First-principles data

| formula | symmetry | functional | remark | mixing energy relative to Tl2SCl6 and Tl2SBr6 in the Fm-3m structure [meV/atom] |
|---|---|---|---|---|
| Tl2SBr5Cl | I4mm, No. 107 | LDA | doubtful: the cell and its end members may not have kept one structure | 2.516 |